DFT results

tetragonal MoTi4 (I4/m), +0.5% [100] uniaxial strain
functional: GGA-PBEsol
V/N: 16.2 Å³/atom

tetragonal Fe2MoTa3 (P4/mmm)
functional: r²SCAN
R at λ = 450 nm: 57 %
R at λ = 550 nm: 61 %
R at λ = 633 nm: 59 %
R at λ = 650 nm: 60 %

Ca2Zn3Al5 (Ibam)
functional: r²SCAN
calcium electric field gradient (V_zz): 1.13 ×10²¹ V/m²
Ca quadrupolar asymmetry parameter η_Q: 0.02
Ca quadrupolar coupling magnitude: 1.11 MHz
highest nuclear quadrupole resonance frequency of calcium: 0.238 MHz

Ca2Au15Bi2 (R-3m)
functional: r²SCAN
bare conduction-electron plasma energy E_p: 4.05 eV
lowest principal unscreened plasma frequency: 3.45 eV
negative of the ratio of the real to the imaginary part of the permittivity at 633 nm: 0.76
percentage of solar radiation absorbed by an opaque slab: 32 %
T_lum (film thickness 10 nm): 30 %
width of the energy range where the principal components of Re ε differ in sign: 0.00 eV

orthorhombic Ga2InSb3(110) slab (Cmc21), 13.0-Å-thick slab
functional: r2SCAN+rVV10
computed band gap: 0.92 eV

tetragonal MnMo2B2 (P4/mbm)
functional: r²SCAN
d ln M/d ln V: 1.62
bulk modulus B: 274 GPa

La2Pd4GeSi3 (P-4m2)
functional: r²SCAN
lanthanum 5d density of states at the Fermi energy per eV per lanthanum atom: 0.74
lanthanum 4f density of states at the Fermi energy per eV per lanthanum atom: 0.085
palladium 4d density of states at the Fermi energy per eV per palladium atom: 0.28
germanium 4s density of states at the Fermi energy per eV per germanium atom: 0.073
germanium 4p density of states at the Fermi energy per eV per germanium atom: 0.29
silicon 3p density of states at the Fermi energy per eV per silicon atom: 0.50

Sr2NiIn2Sn4 (I4/mmm)
functional: r²SCAN
DOS(E_F): 0.43 per eV per atom